Calculations on ZnGa5Al [P4/mmm] with r²SCAN yield a 400–700 nm absorption cross section per volume of a sphere in water in the small-particle limit of 3.0 μm²/μm³ and a 700–1350 nm absorption cross section per volume of a sphere in water in the small-particle limit of 1.3 μm²/μm³.

With HSE06, we obtain for Rb3K2ReO6 [C2/m] a calculated minimum vertical gap between the valence and conduction bands of 3.77 eV, a calculated fundamental gap including spin–orbit effects of 3.68 eV and a calculated lowest direct energy gap with spin–orbit effects of 3.70 eV.

With PET-OMat-S+D3(BJ) (machine-learned potential), we obtain for AlSiS3 [P-31m] (remark: without LO-TO splitting) a highest Γ-point phonon frequency of 616 1/cm.

With PET-OMAD-S (machine-learned potential), we obtain for the (1 0 0) surface plane of MgTaRh2 [I4/mmm] (film thickness 6.3 Å) a surface energy γ of 1.9 J/m².

With r²SCAN, we obtain for a disordered solid solution of Ti3Si0.5As0.5 [P4_2/n] an average nearest-neighbor distance d(Ti–Si) of 2.61 Å and an average nearest-neighbor distance d(Ti–As) of 2.63 Å.

With r²SCAN, we obtain for Hf3Zr4TiN8 [R-3m] a calculated fundamental gap including spin–orbit effects of 0.00 eV.

Calculations on Pb3SnTe4 [R-3m] with r2SCAN+rVV10 yield a shear modulus G of 28 GPa and a modulus of elasticity in tension of 71 GPa.

With EAM (force field), we obtain for Ti2Mo [C2/m] (remark: doubtful) an average volume per atom of 17 Å³ per atom.

Calculations on Tl6Se2S [C2/m] with r2SCAN+rVV10 yield an intralayer electron effective mass of 0.30 m₀, a conduction-band density-of-states effective mass of 0.59 m₀, an effective DOS Nc (T = 300 K) of 1.1e+19 per cm³, an energy separation between the two lowest conduction bands of 0.41 eV, a hole effective mass mh* of 0.46 m₀ and a hole mass mh along the layers of 0.50 m₀.

With r²SCAN, we obtain for Y2Pd5Ga [I4mm] a nearest-neighbour bond length d(Pd–Ga) of 2.52 Å, a nearest-neighbour Pd–Pd distance of 2.80 Å and a nearest-neighbour bond length d(Y–Pd) of 2.90 Å.

Calculations on the (1 0 0) surface plane of Ba2NiIrIn4 [Amm2] (In-terminated, with BaNi beneath and, on the other side, In-terminated, with BaIr beneath) with r²SCAN yield a surface energy averaged over both terminations of 0.82 J/m² and a mean direction-averaged surface stress (tensile positive) of 0.6 N/m.

In the lab, Nd2O3 (P-3m1) shows a density of 7.2 g/cm³. Calculations on Nd2O3 [P-3m1] (no spin) with r²SCAN yield a crystal density of 7.22 g/cm³.

Calculations on CuV8O20 [P-1] with r²SCAN (remark: the magnetic order is undecided) yield a magnetic moment per atom of 0.0 μB per atom.

With r2SCAN+rVV10, we obtain for C12H20N12Na2NiO18 [P-1] an electron effective mass along [100] of 17 m₀.

Calculations on TiPd6Cu2 [C2/m] with r²SCAN yield a L* of 84, a color coordinate a* of 2, a CIELAB b* of 2 and a C* (CIELAB color) of 3.

With PBEsol, we obtain for FrBrCl [C2/m] (at 2 GPa) a static k value of 8.

With r2SCAN + SOC, we obtain for holes in Li2IrIn [F-43m] (remark: The undoped crystal's own electrons and holes change the coefficient by 10 μV/K or more up to 10²¹ per cm³ at 300 K, up to 10²¹ at 600 K and up to 10²¹ at 900 K, and the second set's often at heavier doping and lower temperature too. Those values, of which some even have their sign reversed, hang on the overlap, and on giving electrons and holes the same relaxation time. HSE06 gives these bands no gap) a Seebeck coefficient (1e+18 cm⁻³ doping, 900 K) of -15 μV/K, a Seebeck coefficient (1e+19 cm⁻³ doping, 900 K) of -15 μV/K, a Seebeck coefficient (1e+20 cm⁻³ doping, 900 K) of -15 μV/K and a Seebeck coefficient (1e+21 cm⁻³ doping, 900 K) of -17 μV/K.

With r2SCAN with HSE06 band edges, we obtain for an O interstitial in rhombohedral YOF (in the growth environment that most promotes this defect) a formation energy (charge +2, Fermi level at VBM) of 0.48 eV, a formation energy (charge +1, Fermi level at VBM) of 1.51 eV, a formation energy (charge 0, Fermi level at VBM) of 2.69 eV and a formation energy (charge -1, Fermi level at VBM) of 5.24 eV.

Calculations on HfZr2IrAu2In3 [Amm2] with r²SCAN yield an unsigned quadrupole coupling constant (QCC) of Zr of 12.9 MHz and a max. NQR freq. (Zr) of 3.87 MHz.

Calculations on LuB [R-3m] with r2SCAN+rVV10 yield an average volume per atom of 15 Å³ per atom.

With r²SCAN, we obtain for La3Rh4Zn4 [Immm] a N(EF) of 0.46 per eV per atom.

Calculations on Fe13Ge3 [Pm-3m] with HSE12s yield a calculated bandgap energy of 0.0 eV.

With r²SCAN, we obtain for Ta6Nb5Sb [Immm] an unscreened Drude plasma frequency ħω_p of 3.12 eV, a minimum Drude plasma frequency over polarization directions of 2.99 eV, a lowest bulk plasmon energy of 21.06 eV, a quasi-static Q_LSPR (−ε1/ε2) at 633 nm of 0.18, a solar absorptance of an opaque sample of 36 % and a visible light transmittance of a 10 nm film of 25 %.

With HSE06, we obtain for Mn4C5 [I4/m] a formation energy from the elements of 1.0 eV/atom.